crystal	space group	method	result
HgPt₂Sc₂	Pmmn, orthorhombic	r2SCAN+rVV10	unit-cell volume 386.4 Å³; number of formula units Z 4
As₂BaSb	C2/m, monoclinic	GGA-PBEsol	unit-cell volume 457.5 Å³; number of atoms in the cell 16
HfSiV	P4/nmm, tetragonal	SCAN	unit-cell volume (6 atoms) 94.33 Å³; volume per atom 15.72 Å³
Al₂Ga₂GeO₈	C2/m, monoclinic	GGA-PBEsol	unit-cell volume 274.4 Å³; number of formula units Z 2
ClIPd	Pc, monoclinic	r2SCAN+rVV10	unit-cell volume (Z = 2) 160.7 Å³; volume per atom 26.79 Å³
beta-GeN₂Sr₂	-	GGA-PBEsol	unit-cell volume 732.4 Å³; number of formula units Z 8
CdS₅Sn₄	R3̄m, rhombohedral	r²SCAN	unit-cell volume (hexagonal axes) 711.5 Å³; number of atoms in the cell 30
CoCs₂O₅Si	R3m, rhombohedral	r2SCAN+U	unit-cell volume (hexagonal axes) 596.2 Å³; number of formula units Z 3